1. AlCLu [Cmcm]: DFT (PBEsol) electrical resistivity of a square nanowire 8 nm wide at 300 K 36.0 μΩ cm
2. CdPbSe2 [R-3m]: PET-OMAD-S (machine-learned potential) (remark: without LO-TO splitting) highest Γ-point phonon frequency 157 1/cm